rock-salt NaBr / r²SCAN+D3(BJ) / unit cell volume (Z = 4): 204.7 Å³
ordered ZrCuAl0.25Ga0.75 (space group P-43m) / GGA-PBEsol / unit cell volume (12 atoms): 208.3 Å³ / volume per atom: 17.36 Å³
SrCaSi (space group Pnma) / r2SCAN meta-GGA / unit cell volume: 363.5 Å³ / number of formula units Z: 4 / volume per atom: 30.29 Å³
Ga2AlB2N5 (space group R3m) / PET-OMat-S (machine-learned potential) / unit cell volume (hexagonal axes): 275.2 Å³ / number of atoms in the cell: 30
SnSi3Se8 (space group C2) / MACE-MPA-0 (machine-learned potential) / unit cell volume: 694.5 Å³ / number of formula units Z: 2
Al6Ca4O12Se (space group I-43m) / r2SCAN meta-GGA / unit cell volume: 746.6 Å³ / number of formula units Z: 2
Cs3Ag (space group P21/m) / r2SCAN meta-GGA / unit cell volume: 639.4 Å³ / number of atoms in the cell: 8
Tl5AcTe4 (space group C2/m) / r²SCAN+rVV10 / unit cell volume (Z = 2): 720.0 Å³ / volume per atom: 36.00 Å³
BaCo2In9 (space group P6/mmm) / r²SCAN+rVV10 / unit cell volume (12 atoms): 277.0 Å³
Al2In2PSb3 (space group Cmm2) / r2SCAN meta-GGA / unit cell volume: 474.3 Å³ / number of formula units Z: 2
Nb4NiPt (space group P2/m) / optPBE-vdW / unit cell volume (Z = 1): 98.94 Å³
Y2Fe14B (space group P42/mnm) / r²SCAN0 / unit cell volume (Z = 4): 962.2 Å³
MoY2O6 (space group I-42m) / r2SCAN meta-GGA / unit cell volume (18 atoms): 255.6 Å³
CsSiBO4 (space group P63mc) / GGA-PBE / unit cell volume: 187.0 Å³ / number of formula units Z: 2 / volume per atom: 13.36 Å³
AlAsO4 (space group P2/c) / vdW-DF3-opt2 / unit cell volume (12 atoms): 109.6 Å³
NiGaCm3S7 (space group P63) / r2SCAN meta-GGA / unit cell volume (24 atoms): 508.8 Å³
ordered Nb0.8Ta0.2C (space group I4/m) / r2SCAN meta-GGA / unit cell volume: 224.5 Å³ / number of atoms in the cell: 20
Hf2Zr3CN4 (space group I4mm) / GGA-PBE / unit cell volume: 242.7 Å³ / number of atoms in the cell: 20
SrWO4 (space group R-3m) / N12 / unit cell volume (hexagonal axes, Z = 3): 215.2 Å³
Y4SbS3 (space group I4/mmm) / HSE06 hybrid DFT / unit cell volume (Z = 2): 371.6 Å³
CdSiN2 (space group I-42d) / r2SCAN meta-GGA / unit cell volume: 188.2 Å³ / number of atoms in the cell: 16
In4Pt5Pd3 (space group P-1) / HSEsol / unit cell volume: 193.2 Å³ / number of atoms in the cell: 12
CdAu2Zr3 (space group P4/mmm) / HSE06 hybrid DFT / unit cell volume (Z = 1): 120.6 Å³
C13H14ClN3O3 (space group P-1) / r²SCAN+rVV10 / unit cell volume: 658.9 Å³ / number of atoms in the cell: 68